DFT results

Formula & Symmetry & Method & Result \\
\hline
Zr2(PO4)3 & R-3c & HSE & calculated band gap in one spin channel 6.62 eV \\
Mg3Ga8 & Immm & r²SCAN & E_f 0.0 eV per atom \\